rev-vdW-DF2 predicts that niobium tungsten selenide (NbWSe<sub>4</sub>) (P-6m2) has a cell volume of 128.2 Å³ and a number of atoms in the cell of 6.
PET-MAD-S 1.6 (machine-learned potential) gives Al<sub>4</sub>P<sub>2</sub>S<sub>3</sub> (P-6m2) a unit cell volume of 169.3 Å³, a number of formula units Z of 1 and a volume per atom of 18.81 Å³.
MACE-MPA-0 (machine-learned potential) gives CGePb<sub>2</sub> (P3m1) a cell volume (Z = 2) of 199.7 Å³.
r2SCAN predicts that Y<sub>2</sub>Rh<sub>3</sub>In intermetallic (R-3m) has a cell volume (hexagonal axes) of 343.3 Å³ and a number of formula units Z of 3.